First-principles data

[r²SCAN] AuCsO (I4/mmm): magnetic moment per atom = 0.00 Bohr magnetons per atom
[r²SCAN] AcAu₃ (Fm-3m): magnetic moment per atom = 0.00 Bohr magnetons per atom
[r²SCAN] Li2GeBr4 (Fmm2): magnetic moment per atom = 0.00 Bohr magnetons per atom
[r²SCAN] Al₃NiZr₂ (R-3m): magnetic moment per atom = 0.00 Bohr magnetons per atom